Computed values

According to r2SCAN+rVV10, IO6Pb2Rb in R3 has a unit cell volume (hexagonal axes, 30 atoms) of 474.6 Å³ and a volume per atom of 15.82 Å³.